At the r2SCAN+rVV10 level, In4As3P in P-43m (remark: without LO-TO splitting) shows a maximum zone-center phonon frequency (no LO-TO splitting) of 303 cm-1.